Computed values

r2SCAN predicts that Ag2GaBO4 in I-4 (remark: signs depend on the cell's orientation) has an electrons' part of the Pockels coefficient (r63) of 2.43 pm/V, an electrons' part of the Pockels coefficient (r41) of 2.51 pm/V, an electrons' part of the Pockels coefficient (r13) of 0.59 pm/V and an electrons' part of the Pockels coefficient (r51) of 0.61 pm/V. r2SCAN predicts that ZnGeAsP in I2_12_12_1, orthorhombic (remark: signs depend on the cell's orientation) has an electrons' part of the Pockels coefficient (r63) of -3.81 pm/V, an electrons' part of the Pockels coefficient (r41) of -3.71 pm/V and an electrons' part of the Pockels coefficient (r52) of -3.70 pm/V. r2SCAN gives α-quartz-type GaAsO4 in P3121 (remark: signs depend on the cell's orientation) an electrons' part of the Pockels coefficient (r11) of -0.76 pm/V and an electrons' part of the Pockels coefficient (r41) of 0.00 pm/V. r2SCAN predicts that KZn2(BO3)Cl2 in R32 (remark: signs depend on the cell's orientation) has an electrons' part of the Pockels coefficient (r11) of -0.42 pm/V and an electrons' part of the Pockels coefficient (r41) of 0.00 pm/V.